Within r2SCAN meta-GGA, orthorhombic RaPdO2 [Cmcm, #63] is found to have a density of 7.47 g/cm³, an energy above competing phases of 9 meV/atom and a cohesive energy of 4.52 eV/atom.